Computed values

crystal & symmetry & method & remark & result \\
\hline
monoclinic Sc$_3$Na$_2$KSe$_6$ & Cm, monoclinic & PET-OMat-S (machine-learned potential) & - & unit cell volume 596.9 Å³; number of atoms in the cell 24 \\
monoclinic TaLaBa$_2$O$_6$ & C2/m, monoclinic & vdW-DF2 & - & cell volume (20 atoms) 347.7 Å³ \\
Ba7Ag4Au & Cm & r2SCAN meta-GGA & - & unit cell volume (Z = 2) 1036 Å³ \\
orthorhombic GaPdYLa & Amm2, orthorhombic & MACE-MPA-0 (machine-learned potential) & doubtful: it relaxed to a cell whose proportions differ from the given one's by over 8% & conventional cell volume 200.7 Å³; number of atoms in the cell 8; volume per atom 25.09 Å³ \\
B2 RuTi & Pm$\bar{3}$m, cubic & LDA+SOC & - & unit cell volume (Z = 1) 27.65 Å³ \\
orthorhombic AcI$_2$Br & Cmcm, orthorhombic & r2SCAN+rVV10 & - & unit cell volume 630.9 Å³; number of atoms in the cell 16; volume per atom 39.43 Å³ \\
tetragonal PbNa & P4/mmm, tetragonal & r2SCAN meta-GGA & - & unit cell volume (Z = 1) 55.49 Å³ \\
rhombohedral In$_4$Ga$_3$As$_4$Sb$_3$ & R3m, rhombohedral & r2SCAN meta-GGA & - & unit-cell volume (hexagonal axes) 1204 Å³; number of formula units Z 3 \\
FeSi-type rhenium monosilicide & - & PET-MAD (a learned potential that was trained on r2SCAN), at its own relaxed structure and not DFT's & - & unit cell volume (8 atoms) 109.0 Å³ \\
orthorhombic ordered Zr$_{0.5}$Ti$_{0.5}$O$_2$ & Pmn2$_1$, orthorhombic & PET-OMat-S (machine-learned potential) & - & unit-cell volume (12 atoms) 231.7 Å³; volume per atom 19.31 Å³ \\
ZrTaC2 & R-3m & DFT (PBEsol) & - & unit cell volume (hexagonal axes) 140.9 Å³; number of atoms in the cell 12 \\
orthorhombic Rb$_4$CsI$_5$ & Immm, orthorhombic & DFT (PBEsol) & - & unit cell volume 999.9 Å³; number of formula units Z 2; volume per atom 49.99 Å³ \\
tetragonal AuKSe$_2$ & P4/mbm, tetragonal & MS1 & - & unit cell volume 231.2 Å³; number of formula units Z 2; volume per atom 28.89 Å³ \\
ZrGeO4 & R-3m & DFT (PBEsol) & - & unit cell volume (hexagonal axes) 179.4 Å³; number of atoms in the cell 18; volume per atom 9.968 Å³ \\
triclinic Ta$_2$Bi$_4$O$_{11}$ & P$\bar{1}$, triclinic & HSE06 hybrid DFT & - & cell volume (Z = 2) 498.4 Å³ \\
triclinic Ru$_2$ReScSi$_4$ & P$\bar{1}$, triclinic & r2SCAN meta-GGA & - & volume of the unit cell (Z = 2) 232.5 Å³; volume per atom 14.53 Å³ \\
orthorhombic tantalum monophosphide (TaP) & Cmcm, orthorhombic & DFT (PBEsol) & - & volume of the conventional unit cell 119.0 Å³; number of atoms in the cell 8 \\
monoclinic Sn$_2$ZrHf$_2$S$_{10}$ & Cm, monoclinic & SevenNet-0+D3(BJ) (machine-learned potential) & - & cell volume (30 atoms) 652.4 Å³ \\
monoclinic Al(CO$_3$)(OH)·H$_2$O & Cc, monoclinic & HSE06 hybrid DFT & - & volume of the conventional unit cell (40 atoms) 357.6 Å³ \\
rhombohedral CrCoLa$_2$O$_6$ & R$\bar{3}$, rhombohedral & r2SCAN+U & - & volume of the unit cell (hexagonal axes) 343.2 Å³; number of atoms in the cell 30; volume per atom 11.44 Å³ \\
trigonal NiCu$_2$Ir & P3m1, trigonal & MACE-MPA-0 (machine-learned potential) & - & volume of the conventional unit cell 100.5 Å³; number of formula units Z 2 \\
tetragonal SnHg$_2$GeAs$_4$ & I$\bar{4}$2m, tetragonal & DFT (PBEsol) & - & volume of the unit cell 427.1 Å³; number of formula units Z 2 \\
orthorhombic Pt$_2$Ti$_2$Mg & Immm, orthorhombic & revTPSS & - & cell volume (10 atoms) 166.4 Å³ \\
orthorhombic iron diantimonide (FeSb$_2$) & Pnnm, orthorhombic & PET-OMat-S (machine-learned potential) & - & volume of the unit cell 122.6 Å³; number of formula units Z 2; volume per atom 20.43 Å³ \\